First-principles data

Q: What does DFT (r2SCAN) give for a (112) slab of BeZnP4 [P4_1] (remark: may be polar)?
A: The E_surf is 0.96 J/m^2.